First-principles data

At the PET-OMat-S (machine-learned potential) level, Hf5Ge3 (P63/mcm, hexagonal) shows a unit-cell volume (Z = 2) of 307.3 Å³ and a volume per atom of 19.20 Å³.
At the GGA-PBEsol level, Ca6Mg5Al (Immm, orthorhombic) shows a unit-cell volume of 699.1 Å³ and a number of atoms in the cell of 24.